{"compound": "As2 Be2 Mg1", "space_group": "P-3m1", "method": "r²SCAN", "rms displacement along one axis at 0 K (Mg) [Å]": 0.063, "rms displacement along one axis at 0 K (Be) [Å]": 0.072, "rms displacement along one axis at 0 K (As) [Å]": 0.040}
{"compound": "B1 Cr1 N1 O1", "space_group": "Pmc21", "method": "r²SCAN", "rms displacement along one axis at 0 K (Cr) [Å]": 0.039, "rms displacement along one axis at 0 K (B) [Å]": 0.051, "rms displacement along one axis at 0 K (O) [Å]": 0.049, "rms displacement along one axis at 0 K (N) [Å]": 0.046}
{"compound": "Mg1 N5 Zr4", "space_group": "I4/m", "method": "r²SCAN", "rms displacement along one axis at 0 K (Mg) [Å]": 0.050, "rms displacement along one axis at 0 K (Zr) [Å]": 0.032, "rms displacement along one axis at 0 K (N) [Å]": 0.051}
{"compound": "K1 Na1 Nb1 O5 Pr1", "space_group": "P4/nmm", "method": "r²SCAN", "rms displacement along one axis at 0 K (K) [Å]": 0.070, "rms displacement along one axis at 0 K (Na) [Å]": 0.059, "rms displacement along one axis at 0 K (Pr) [Å]": 0.033, "rms displacement along one axis at 0 K (Nb) [Å]": 0.033, "rms displacement along one axis at 0 K (O) [Å]": 0.060}
{"compound": "Be1 Cd2 O3", "space_group": "Cmc21", "method": "r²SCAN", "rms displacement along one axis at 0 K (Cd) [Å]": 0.040, "rms displacement along one axis at 0 K (Be) [Å]": 0.059, "rms displacement along one axis at 0 K (O) [Å]": 0.056}
{"compound": "As1 Au1 Sr2", "space_group": "Fm-3m", "method": "r²SCAN+rVV10", "rms displacement along one axis at 0 K (Sr) [Å]": 0.045, "rms displacement along one axis at 0 K (Au) [Å]": 0.044, "rms displacement along one axis at 0 K (As) [Å]": 0.046}
{"compound": "alpha-Na2PtO3", "space_group": "C2/c", "method": "r²SCAN", "rms displacement along one axis at 0 K (Na) [Å]": 0.059, "rms displacement along one axis at 0 K (Pt) [Å]": 0.025, "rms displacement along one axis at 0 K (O) [Å]": 0.052}
{"compound": "Rh1 S3 Sb1", "space_group": "Pnma", "method": "r²SCAN", "rms displacement along one axis at 0 K (Rh) [Å]": 0.033, "rms displacement along one axis at 0 K (Sb) [Å]": 0.041, "rms displacement along one axis at 0 K (S) [Å]": 0.048}
{"compound": "Co4 Mn1 S8", "space_group": "C2/m", "method": "r²SCAN", "rms displacement along one axis at 0 K (Co) [Å]": 0.040, "rms displacement along one axis at 0 K (Mn) [Å]": 0.044, "rms displacement along one axis at 0 K (S) [Å]": 0.048}
{"compound": "Ag1 Sc1 Se3 Sr1", "space_group": "P21/m", "method": "r²SCAN", "rms displacement along one axis at 0 K (Ag) [Å]": 0.048, "rms displacement along one axis at 0 K (Sr) [Å]": 0.047, "rms displacement along one axis at 0 K (Sc) [Å]": 0.049, "rms displacement along one axis at 0 K (Se) [Å]": 0.044}
{"compound": "Mo1 Nb2 O6", "space_group": "P2/c", "method": "r²SCAN+U", "rms displacement along one axis at 0 K (Nb) [Å]": 0.034, "rms displacement along one axis at 0 K (Mo) [Å]": 0.031, "rms displacement along one axis at 0 K (O) [Å]": 0.054}
{"compound": "zircon-type ErPO4", "method": "r²SCAN", "rms displacement along one axis at 0 K (Er) [Å]": 0.028, "rms displacement along one axis at 0 K (P) [Å]": 0.037, "rms displacement along one axis at 0 K (O) [Å]": 0.055}
{"compound": "Li2 O2", "space_group": "P-62m", "method": "r²SCAN", "rms displacement along one axis at 0 K (Li) [Å]": 0.082, "rms displacement along one axis at 0 K (O) [Å]": 0.060}
{"compound": "In1 O4 P1", "space_group": "Pnma", "method": "r²SCAN", "rms displacement along one axis at 0 K (In) [Å]": 0.036, "rms displacement along one axis at 0 K (P) [Å]": 0.039, "rms displacement along one axis at 0 K (O) [Å]": 0.057}
{"compound": "Ca2AuBi", "space_group": "Fm-3m", "method": "r²SCAN+rVV10", "rms displacement along one axis at 0 K (Ca) [Å]": 0.056, "rms displacement along one axis at 0 K (Au) [Å]": 0.053, "rms displacement along one axis at 0 K (Bi) [Å]": 0.037}
{"compound": "Ga1 N1 O2 Zn2", "space_group": "Cmc21", "method": "r²SCAN", "rms displacement along one axis at 0 K (Zn) [Å]": 0.042, "rms displacement along one axis at 0 K (Ga) [Å]": 0.037, "rms displacement along one axis at 0 K (O) [Å]": 0.053, "rms displacement along one axis at 0 K (N) [Å]": 0.050}